[r2SCAN] BaLaF5 (C2/c): conduction-band effective mass = 44.00 m₀
[r2SCAN+rVV10] NiS6F2 (C2/m): bulk modulus B = 24 GPa
[r2SCAN shifted to the HSE06 gap+SOC] CsLiUF8 (I-4): E_onset (direct absorption, α = 1/μm) = 4.12 eV, calculated energy difference ΔE (absorption onset minus band gap) = 0.01 eV, E_onset (direct absorption, α = 10/μm) = 4.54 eV, direct-transition absorption coefficient α(589 nm) = 0.00 per μm, ideal PCE at 0.5 μm absorber thickness (direct transitions only) = 0.0 %
[r2SCAN] Ag4Y3Sr (No. 123): ΔE_f = -0.27 eV/atom
[PBEsol] NbWCrN3 (Cm), neutral Cr vacancy, 24-atom cell: mean outward displacement of first-shell atoms from the defect site = 0.067 Å, largest displacement of a host atom = 0.141 Å
[r2SCAN] Ti3Al0.75Ga0.25 (No. 194), random mixed crystal: heat of mixing = 0.6 meV/atom, alloy interaction parameter = 0.013 eV per shared site, volumetric mass density = 4.57 g/cm3, departure of the cell volume from Vegard's law (positive if larger) = 0.0 %
[r2SCAN] CaPdGa2Ge (Imm2): mean Bader effective charge Q_B of Ca = 1.40 e, mean Bader effective charge Q_B of Pd = -0.73 e, mean Bader effective charge Q_B of Ga = -0.02 e, mean Bader effective charge Q_B of Ge = -0.64 e
[r2SCAN+rVV10] LiTl2PaTe4 (P2/m): energy above the hull (EAH) = 12 meV/atom, cohesive energy = 3.67 eV/atom, volumetric mass density = 7.31 g/cm3, formation energy with SOC = -0.748 eV/atom
[r2SCAN] Rb2PdS2 (Immm), +0.5% uniaxial strain along [100]: E_strained − E_unstrained = 0.189 meV/atom, σ (uniaxial, tension positive) = 0.458 GPa
[r2SCAN] CoTa5 (No. 12): calculated band gap = 0.00 eV
[r2SCAN+rVV10] CdP2(100)/Sr3V2O8(01-12) interface: work of separation (WoS) = 0.763 J/m2, shortest interatomic distance across the interface = 2.21 Å, dipole potential step across the interface = 1.01 eV
[r2SCAN+rVV10] MnAl(001)/CuSbS2(001) interface (remark: this method failed a lab check: work of separation): work of separation (WoS) = 2.28 J/m2
[r2SCAN+rVV10] NaF(100)/ScAlN2(010) [wurtzite (10-10)] interface: work of separation (WoS) = 1.00 J/m2, shortest interatomic distance across the interface = 2.15 Å, dipole potential step across the interface = -1.17 eV
[an optimally tuned hybrid (PBE-based)] Nb3Ta2Cs5O10F10 (No. 7): tuned amount of Fock exchange in the short range = 25.0 %, second central moment of the Wannier function used in the tuning procedure = 1.08 Å²
[r2SCAN] TiSi3C4 (Amm2), neutral Li interstitial, 64-atom cell, from the pure elements: formation energy E_f = 1.07 eV
[the study of a defect (r2SCAN, against HSE06's band edges)] SnAl2O5 (No. 63), Cr dopant on an Al site (Cr_Al): E_form (mid-gap Fermi level, growth conditions favoring the defect) = 0.19 eV
[rev-vdW-DF2] HfSTe (No. 39), strained +2.25% in shear between [001] and [010]: calculated band gap = 0.00 eV
[HSE06] TaLiO2(10-10) surface (No. 194), outermost layer Ta (out of TaO2), subsurface 2 O (out of TaO2) and 2 Li, from the bulk band edges: surface IP = 4.19 eV
[r2SCAN] Sn4ZnRh3La2 (No. 115): maximum ρλ over the transport axes = 30.2 ×10⁻¹⁶ Ω m²
[r2SCAN] Zr3Ca5Ge6SiTeO28 (No. 6): volumetric mass density = 5.30 g/cm3, cohesive energy = 5.73 eV/atom
[r2SCAN+U] Cs2Cu3VF12 (Cm): EFG V_zz (V) = 10.5 ×10²¹ V/m², EFG asymmetry (V) = 0.45, abs(C_Q) for V = 13.1 MHz, highest zero-field quadrupole resonance frequency of the V nuclei = 2.76 MHz
[r2SCAN] AlRu4Zr2Sc (No. 166): bulk modulus B = 187 GPa
[r2SCAN shifted to the HSE06 gap] wurtzite-derived Mg2SbN3: calculated energy difference ΔE (absorption onset minus band gap) = 0.05 eV, E_onset (direct absorption, α = 10/μm) = 3.52 eV, direct-transition absorption coefficient α(589 nm) = 0.00 per μm, ideal PCE at 0.5 μm absorber thickness (direct transitions only) = 7.6 %
[r2SCAN+rVV10] Tl2RbCsCl8 (No. 82): EFG V_zz (Cs) = 0.36 ×10²¹ V/m², EFG asymmetry (Cs) = 0.00, abs(C_Q) for Cs = 0.030 MHz, highest zero-field quadrupole resonance frequency of the Cs nuclei = 0.006 MHz, EFG V_zz (Rb) = 0.30 ×10²¹ V/m², EFG asymmetry (Rb) = 0.00